[DFT-r2SCAN] Ca1 Zn5 Zr4 [P4/mmm]: reflectance at a wavelength of 450 nm = 52 %, reflectance at a wavelength of 550 nm = 55 %, reflectance at a wavelength of 633 nm = 53 %, reflectance at a wavelength of 650 nm = 53 %
[mBEEF] Mn2Cl2BrI [Cm], neutral I vacancy, 24-atom cell (remark: doubtful: the cell, or its vacuum, may be too small for this result): calculated largest energy gap near the Fermi level = 1.621 eV, calculated HOMO-LUMO gap = 0.245 eV
[r2SCAN with HSE06 band edges] WB2 on Si(110) (remark: this method failed its lab check): Schottky barrier Φ_n = 0.46 eV, Schottky barrier Φ_p = 0.66 eV
[r2SCAN+rVV10] K2 Pb2 Se1 Te2 [C2/m]: cell volume per atom = 39.0 A^3/atom
[r2SCAN+rVV10] Cs1 Li1 Se3 Th1 [Cmcm]: distance to the convex hull = 0.0 meV atom⁻¹, E_coh = 4.64 eV/atom, volumetric mass density = 5.42 g cm⁻³, ΔE_f with SOC = -1.831 eV/atom
[DFT-r2SCAN] scheelite-type lithium scandium tetrafluoride, absolute temperature 300 K: frequency at 50% cumulative lattice thermal conductivity for 100 nm grains = 96 cm^-1, frequency at 90% cumulative lattice thermal conductivity for 100 nm grains = 344 cm^-1
[DFT-r2SCAN] Al1 Au3 La1 [P6₃/mmc]: density of states at the Fermi level with spin-orbit coupling = 0.63 per eV per atom
[HSE06 + SOC] Ca1 Sn2 Sr1 Te4 [P2/m]: intrinsic Seebeck coefficient at 900 K = -80 μV K⁻¹
[DD-RSH-CAM] ordered Hg₀.₁₂₅Cd₀.₈₇₅Te [F4̄3m], substitutional lithium impurity at the mercury site: transition level ε(0/−1) measured from the VBM = 0.06 eV, transition level ε(0/−1) measured down from the CBM = 1.59 eV
[r2SCAN+rVV10] CSe [Pnma] (remark: doubtful): harmonic mean of the directional hole effective masses = 2.006 m_0
[DFT-r2SCAN] Au1 N1 V3 [Pm3̄m]: fractional change in magnetic moment per fractional change in volume = 2.35, bulk modulus (K) = 190 GPa
[DFT-HSE06] Br1 Cl6 Mg2 Rb3 [I4/mmm]: calculated bandgap = 5.66 eV